When Ba1 Ga2 Se4 in Cccm is calculated with r2SCAN+rVV10, the dν/dP of the highest-wavenumber mode is 4.4 cm-1/GPa, the mode gamma of the highest-energy phonon is 0.48, the minimum mode Grüneisen parameter for frequencies at or above 50 cm-1 is -0.3 and the volumetric elastic modulus is 32 GPa.
We ran OFR2 on Ag1 Au3 Zn4 in R-3m (at 20 GPa) and found that its density of states N(E) averaged over approximately E$_F$ ± 0.2 eV is 0.223 states/eV per atom.